Computed values

CaMg$_4$Ge$_2$ [P4$_2$/mnm, No. 136]
functional: r2SCAN meta-GGA
Ca 3d partial density of states at the Fermi level per eV per Ca atom: 0.44
Ge 4s partial density of states at the Fermi level per eV per Ge atom: 0.030
Ge 4p partial density of states at the Fermi level per eV per Ge atom: 0.25

Co3ZnB2 [C2/m, monoclinic]
functional: r2SCAN meta-GGA
Co 3d partial density of states at the Fermi level per eV per Co atom: 0.52
Zn 3d partial density of states at the Fermi level per eV per Zn atom: 0.013
B 2p partial density of states at the Fermi level per eV per B atom: 0.090